Computed values

| crystal | symmetry | case | method | result | measured |
|---|---|---|---|---|---|
| CrTa₉Nb₂S₆ | Pma2, no. 28 | double counting: fixed, bands: pbesol, kelvin: 600 | PBEsol+DMFT at 600 K with a fixed double counting, paramagnetic | DMFT gap in the paramagnetic phase 0.0 eV; mass enhancement m*/m from DFT+DMFT 1.14; DMFT Sommerfeld coefficient per mole of formula units 33.8 mJ/(mol K²); max. long-lived local moment m_z (DMFT, PM phase) 0.66 Bohr magnetons; largest DMFT instantaneous local moment m_inst along the spin quantisation axis 2.14 Bohr magnetons | - |
| LiScMg₂Cr₄Si₄ | P4mm, no. 99 | double counting: fixed, bands: r2scan, kelvin: 600 | r2SCAN+DMFT at 600 K with a fixed double counting, paramagnetic | DMFT gap in the paramagnetic phase 0.0 eV | - |
| Ba₃Nb₂Mo₂O₁₂ | Fdd2, no. 43 | double counting: following, bands: r2scan, kelvin: 600 | r2SCAN+DMFT at 600 K, paramagnetic | DMFT gap in the paramagnetic phase 0.0 eV | - |
| B2 FeCo | - | double counting: fixed, bands: r2scan, kelvin: 600 | r2SCAN+DMFT at 600 K with a fixed double counting, paramagnetic | DMFT gap in the paramagnetic phase 0.0 eV; max. long-lived local moment m_z (DMFT, PM phase) 2.37 Bohr magnetons; largest DMFT instantaneous local moment m_inst along the spin quantisation axis 2.65 Bohr magnetons | FeCo (phase not stated): band gap = 0 eV (metallic, no gap) |
| C54 titanium digermanide | - | - | PBEsol+DMFT at 600 K with a fixed double counting, paramagnetic | DMFT gap in the paramagnetic phase 0.0 eV; mass enhancement m*/m from DFT+DMFT 1.14; DMFT Sommerfeld coefficient per mole of formula units 3.0 mJ/(mol K²); largest DMFT instantaneous local moment m_inst along the spin quantisation axis 1.64 Bohr magnetons; max. long-lived local moment m_z (DMFT, PM phase) 0.05 Bohr magnetons | band gap = 0 eV (metallic, no gap) |
| ScCo₃B₂ | P6/mmm, no. 191 | double counting: fixed, kelvin: 600 | r2SCAN+DMFT at 600 K with a fixed double counting, paramagnetic | DMFT gap in the paramagnetic phase 0.0 eV; mass enhancement m*/m from DFT+DMFT 1.29 | - |
| TiFeSb | F-43m | - | PBEsol+DMFT at 600 K with a fixed double counting, paramagnetic | DMFT gap in the paramagnetic phase 0.0 eV; mass enhancement m*/m from DFT+DMFT 1.98; DMFT Sommerfeld coefficient per mole of formula units 38.6 mJ/(mol K²); largest DMFT instantaneous local moment m_inst along the spin quantisation axis 1.88 Bohr magnetons; max. long-lived local moment m_z (DMFT, PM phase) 0.97 Bohr magnetons | - |
| Ti₅Si₂C₃ | R-3m, no. 166 | - | PBEsol+DMFT at 600 K with a fixed double counting, paramagnetic | DMFT gap in the paramagnetic phase 0.0 eV; mass enhancement m*/m from DFT+DMFT 1.10; DMFT Sommerfeld coefficient per mole of formula units 6.7 mJ/(mol K²); largest DMFT instantaneous local moment m_inst along the spin quantisation axis 1.56 Bohr magnetons; max. long-lived local moment m_z (DMFT, PM phase) 0.10 Bohr magnetons | - |